Calculated properties

B4PoO8 (C2/c) was studied in r²SCAN, where its conventional cell volume equals 450.3 Å³, its number of formula units Z equals 4 and its volume per atom equals 8.660 Å³.

Within GGA-PBE, Hf2ZrSe6 (P-3m1) is found to have a unit cell volume of 212.6 Å³ and a number of formula units Z of 1.

Within optB88-vdW, SrNiZnAl2 (I4mm) is found to have a conventional cell volume of 194.9 Å³ and a number of formula units Z of 2.

ThGe2 (Cmmm) was studied in r²SCAN, where its cell volume V equals 282.0 Å³, its number of formula units Z equals 4 and its volume per atom equals 23.50 Å³.

tetragonal Sr2MgMoO6 was studied in GGA-PBE, where its cell volume V equals 254.8 Å³ and its number of formula units Z equals 2.

Within r²SCAN+rVV10, RbAuBr3 (C2/m) is found to have a unit cell volume (20 atoms) of 648.8 Å³.

Within r²SCAN+rVV10, MnTlP (P4/nmm) is found to have a unit cell volume (6 atoms) of 131.9 Å³.

CuHg2AlSe4 (Pmn21) was studied in GGA-PBEsol, where its cell volume V equals 397.0 Å³, its number of atoms in the cell equals 16 and its volume per atom equals 24.81 Å³.

Sc6IrAs2 (P-62m) was studied in r²SCAN, where its volume of the unit cell equals 182.3 Å³ and its number of atoms in the cell equals 9.

Within mBEEF, ScPtNS (P4/mmm) is found to have a cell volume (4 atoms) of 56.86 Å³ and a volume per atom of 14.21 Å³.

RbAuCl4 (C2/c) was studied in rVV10, where its unit cell volume (Z = 4) equals 680.2 Å³.

Within PET-MAD-S 1.6+D3(BJ) (machine-learned potential), O3-NaCoO2 (R-3m) is found to have a conventional cell volume (hexagonal axes, 12 atoms) of 109.9 Å³.

LuGa(BO3)2 (R-3) was studied in r²SCAN, where its volume of the unit cell (hexagonal axes, 30 atoms) equals 295.5 Å³.

Within r²SCAN+rVV10, Cs2PdF4 (I4/mmm) is found to have a cell volume V (Z = 2) of 332.5 Å³.

AlInSb2 (Ima2) was studied in PBE+D3, where its volume of the unit cell equals 1050 Å³ and its number of formula units Z equals 8.

Y3Sb2Bi (P-3m1) was studied in PET-OMat-S (machine-learned potential), where its volume of the unit cell (12 atoms) equals 366.2 Å³.

CsH2F3 (P212121) was studied in r²SCAN, where its volume of the unit cell (48 atoms) equals 760.3 Å³.

RbTlGa2Br8 (R-3) was studied in r²SCAN+rVV10, where its cell volume V (hexagonal axes) equals 1227 Å³ and its number of atoms in the cell equals 36.

Within MACE-MPA-0 (machine-learned potential), Zn2CuGaSe4 (Fmm2) is found to have a volume of the unit cell (Z = 4) of 742.2 Å³.

Within GGA-PBEsol, Ta2Nb3As5 (C2/m) is found to have a conventional cell volume of 369.7 Å³, a number of formula units Z of 2 and a volume per atom of 18.49 Å³.

Within r²SCAN, VMnB4 (P6/mmm) is found to have a unit cell volume of 188.9 Å³ and a number of formula units Z of 4.

Within MACE-MPA-0 (machine-learned potential), Zr2PtCo (P21/m) is found to have a volume of the unit cell of 143.1 Å³, a number of atoms in the cell of 8 and a volume per atom of 17.89 Å³.

HgNb2O6 (Pbcn) was studied in r²SCAN, where its unit-cell volume (36 atoms) equals 461.2 Å³.

Na2AgPS4 (I-4) was studied in GGA-PBEsol, where its volume of the unit cell equals 347.0 Å³ and its number of atoms in the cell equals 16.